Computed values

| crystal | symmetry | system | experimental value | method | remark | result |
|---|---|---|---|---|---|---|
| Cu2In3Sn2 | C2/m | - | - | optB88-vdW | - | density of states within about 0.2 eV of the Fermi level 0.422 states/eV per atom |
| SrIr2O6 | P-31m | - | - | DFT (r2SCAN) | - | highest phonon frequency 684 cm-1; mean phonon frequency 358 cm-1; Debye temperature of the mean phonon frequency 686 K; widest phonon gap 83 cm-1; zero point energy 66.5 meV/atom; isochoric specific heat at 298 K 0.300 J/(g K) |
| film of orthorhombic Ag3Sn(100) on zircon-type YVO4(110) | - | - | - | r2SCAN+rVV10 | - | shortest distance across 2.31 Å; interface dipole -0.22 eV |
| orthorhombic Ta-Pt compound TaPt5 | #65 | external pressure of 2 GPa | - | r2SCAN+SOC | - | volume 15.4 Å³ per atom |
| CsBi(SO4)2 | R-3 | - | - | DFT (r2SCAN) | - | energy above hull 23 meV/atom; cohesive energy 4.30 eV/atom; density 4.36 g/cm³; formation energy with spin-orbit coupling -1.614 eV/atom |
| Rb2Li2TeSe | Imma | - | - | DFT (PBEsol) | - | formation energy -1.12 eV per atom |
| monoclinic Ba2NpPuO6 (barium neptunium plutonium oxide) | #12 | - | - | r2SCAN+U | - | nearest neighbours (Np–O) 2.24 Å; nearest neighbours (Pu–O) 2.24 Å; nearest neighbours (Ba–O) 2.70 Å |
| trigonal Al2Ge2O8Sr | #147 | - | - | DFT (r2SCAN) | - | distance to the next valence band 0.08 eV |
| ErGa6 | P4/nbm | - | - | r2SCAN with the coupling to phonons | - | Sommerfeld coefficient γ in r2SCAN 4.00 mJ/(mol K²) |
| monoclinic CuWS4 (copper tungsten sulfide) | #13 | external pressure of 6 GPa | - | optB88-vdW | - | density of states within about 0.4 eV of the Fermi level 0.493 states/eV per atom |
| monoclinic Ti-Au-Al compound Ti6AuAl5 | #10 | - | - | DFT (r2SCAN) | - | sizes of spin moments (with spin-orbit coupling, Ti) 0.71 μB |
| monoclinic InSe (indium selenide) | #15 | - | InSe (phase not stated): formation enthalpy = -118 kJ/mol (298.15 K) | r2SCAN+rVV10 | - | formation energy -0.53 eV per atom |
| Yb4AmO(BO3)3 | Cm | - | - | DFT (r2SCAN) | - | magnetisation 0.015 T; spin polarisation at Fermi level -45 % |
| Rb3EuSi2O7 | P63/mmc | - | - | DFT (r2SCAN) | - | volume 16.7 Å³ per atom |
| rhombohedral BiFeO3 (bismuth iron oxide) | #161 | - | - | hybrid DFT (HSE06) | not the ground state; doubtful: it includes the strain energy of another functional's geometry | formation energy -1.34 eV per atom |
| trigonal ordered MgSe0.5S0.5 | #156 | substitutional fluorine on the sulfur site (FS) | - | r2SCAN with HSE06 band edges | - | unpaired electrons (charge +1) 0.00; unpaired electrons (charge 0) 1; unpaired electrons (charge -1) 0.00 |
| NaAu2Sb2 | C2/m | - | - | r2SCAN+rVV10 | - | resistivity times mean free path along worst axis 56.4 ×10⁻¹⁶ Ω m² |
| Be2GeSiN4 | I-4 | - | - | an optimally tuned hybrid (PBE-based) | - | tuned share of exact exchange at short range 27.0 %; spread of the Wannier function that it's tuned on 1.28 Å² |
| monoclinic AgIrCl6 (silver iridium chloride) | #5 | - | - | r2SCAN with spin–orbit coupling | - | magnetic anisotropy constant 1.03 MJ/m³; magnetic anisotropy energy 0.60 meV per magnetic atom |
| rhombohedral Ga2GeO6Zn | #146 | - | - | DFT (PBEsol) | - | elastic constant C13 118.1 GPa; elastic constant C33 317.9 GPa; elastic constant C44 61.70 GPa; Poisson's ratio (Hill average) 0.327; longitudinal speed of sound in a polycrystal 7.031 km/s; transverse speed of sound in a polycrystal 3.568 km/s |
| Ga4VO8 | C2/m | - | - | r2SCAN+U | - | energy above hull 0.0 meV/atom; density 5.31 g/cm³ |
| tetragonal CdO (cadmium oxide) | #87 | +3.6% strain applied along the [100] axis | - | DFT (PBEsol) | - | lowest optical phonon at the zone centre (negative if imaginary) 40.38 cm⁻¹ |
| monoclinic C9H10N2O4S | #4 | - | - | r2SCAN+rVV10 | - | mean Bader charge (C) 0.51 e; mean Bader charge (H) 0.25 e; mean Bader charge (O) -1.17 e; mean Bader charge (N) -1.32 e; mean Bader charge (S) 0.27 e |
| cubic Mg-Zr-Ag-Au compound MgZrAgAu | #216 | - | - | DFT (r2SCAN) | - | states at Fermi level with spin-orbit coupling 0.43 per eV per atom |
| α-GaHO2 | #62 | - | - | DFT (r2SCAN) | - | electron density of states mass 0.31 m_e; effective density of conduction states at 300 K 4.4e+18 per cm³; distance to the next conduction band 2.20 eV; hole mass 4.4 m_e; hole density of states mass 9.2 m_e; effective density of valence states at 300 K 7e+20 per cm³ |
| orthorhombic CsSrAs (cesium strontium arsenide) | #62 | - | - | r2SCAN+rVV10 | - | electron mass (along c) 0.42 m_e; electron mass (along b) 0.53 m_e; electron mass (along a) 0.71 m_e |
| Sr2La2CoW2O12 | R-3m | - | - | r2SCAN+U | has imaginary modes; without LO-TO splitting | highest zone-center phonon 869 cm⁻¹ |
| orthorhombic AcSi (actinium silicide) | #62 | - | - | DFT (r2SCAN) | - | formation energy -0.64 eV per atom |
| orthorhombic Nd2HfS5 (neodymium hafnium sulfide) | #62 | calculated at 600 K | - | DFT (r2SCAN) | - | cubic forces at classical thermal displacements percent of harmonic 22; four phonon percent of heat carrying phonons scattering 6; tunnelling percent of conductivity 21 |
| monoclinic Ca2BiMnO6 (calcium bismuth manganese oxide) | #11 | - | - | r2SCAN+U | - | volume 12.5 Å³ per atom |
| monoclinic P2Pd8Si | #12 | - | - | DFT (r2SCAN) | - | colour CIELAB (L*) 78; colour CIELAB (a*) -1; colour CIELAB (b*) 6; colour CIELAB (C*) 6 |
| monoclinic Al9CuMg4O36Si9 | #3 | - | - | DFT (r2SCAN) | - | elastic constant (C44) 43.4 GPa; elastic constant (C55) 62.9 GPa; elastic constant (C66) 51.7 GPa; elastic constant (C15) 1.0 GPa; elastic constant (C25) -0.3 GPa; elastic constant (C35) -7.5 GPa |